Computed values

compound & space group & functional & remark & magnetic moment per formula unit [μB] \\
\hline
ScFeCo$_{2}$C & P4/mmm, #123 & LAK & other calculations of this phase find no net moment & 4.73 \\